1. hexagonal dinickel silicide, gap: HSE06, wavelength: 365, period: 100, width: 30, height: 150: PBEsol, with independent particles Re(ñ) of the film at 365 nm 2.60, film extinction coefficient at 365 nm 1.76